Computed values

PET-OMAD-S (machine-learned potential) predicts that Ca2PI in R3m, #160 has a unit cell volume (hexagonal axes) of 347.4 Å³ and a number of formula units Z of 3.
SevenNet-l3i5 (machine-learned potential) predicts that Sc3In3Sb2Te4 in P-1, #2 has a volume of the unit cell (Z = 1) of 349.0 Å³.
DFT (r2SCAN) gives BaPdGe3 in Fmm2, #42 a unit-cell volume (Z = 4) of 436.2 Å³.
MACE-MPA-0 (machine-learned potential) gives SrTiSn2O6 in P4mm a volume of the conventional unit cell of 136.9 Å³ and a number of atoms in the cell of 10.
DFT (r2SCAN) predicts that NiIn in C2/m, #12 has a conventional cell volume of 262.9 Å³, a number of formula units Z of 8 and a volume per atom of 16.43 Å³.
r²SCAN+rVV10 predicts that C15H13ClNO2PSe in P-1, #2 has a cell volume V of 746.0 Å³ and a number of formula units Z of 2.
DFT (LDA) gives MgPtNiAl in F-43m, #216 a conventional cell volume (Z = 4) of 213.6 Å³ and a volume per atom of 13.35 Å³.
GFN1-xTB (tight binding) predicts that Ga3AlP3Sb in Cm, #8 has a conventional cell volume of 374.6 Å³, a number of formula units Z of 2 and a volume per atom of 23.41 Å³.
BEEF-vdW predicts that thallium tetrathiophosphate (Tl3PS4) in Pnma, #62 has a volume of the unit cell of 981.8 Å³ and a number of atoms in the cell of 32.
hybrid DFT (HSE06) predicts that HfZr2TiO8 in I-42m has a volume of the unit cell (24 atoms) of 262.5 Å³.
DFT (r2SCAN) gives Pd2CoSn4 in C2/m, #12 a unit cell volume of 280.3 Å³, a number of formula units Z of 2 and a volume per atom of 20.02 Å³.
SevenNet-0 (machine-learned potential) gives hexagonal FeGe in P6/mmm a cell volume of 86.48 Å³ and a number of atoms in the cell of 6.
PET-OMat-S (machine-learned potential) predicts that CrAu3 in Pm-3m, #221 has a cell volume of 69.54 Å³ and a number of atoms in the cell of 4.
DFT (PBE) gives B2 GdZn a unit cell volume of 46.92 Å³, a number of formula units Z of 1 and a volume per atom of 23.46 Å³.
optB86b-vdW gives Zr2PTe2 in R-3m, #166 a conventional cell volume (hexagonal axes) of 369.6 Å³ and a number of atoms in the cell of 15.
DFT (r2SCAN) gives U4ZrC3 in R-3m a cell volume (hexagonal axes, 24 atoms) of 364.8 Å³ and a volume per atom of 15.20 Å³.
PBEsol+SOC predicts that bismuth (Bi) in Fm-3m, #225 has a cell volume (4 atoms) of 123.7 Å³.
DFT (PBEsol) predicts that BaSr2RhO5 in Immm (remark: doubtful) has a unit cell volume of 264.5 Å³, a number of formula units Z of 2 and a volume per atom of 14.70 Å³.
r²SCAN+rVV10 predicts that K2TiP2 in Ibam has a unit cell volume (20 atoms) of 574.8 Å³.
r²SCAN+D3(BJ) gives BiSbP2Te6 in Cm, #8 a volume of the conventional unit cell (20 atoms) of 617.8 Å³.
DFT (r2SCAN) gives HfV2In in P4/mmm, #123 (remark: not the ground state; doubtful) a volume of the unit cell of 68.67 Å³ and a number of atoms in the cell of 4.
HSEsol gives AgHg2Nb3O10 in P3m1, #156 a unit cell volume (64 atoms) of 841.0 Å³.
DFT (r2SCAN) predicts that α-SnS in Pnma has a unit cell volume (8 atoms) of 204.2 Å³.
DFT (PBEsol) predicts that HfTi2Ga in P4/mmm, #123 has a unit cell volume of 67.41 Å³ and a number of formula units Z of 1.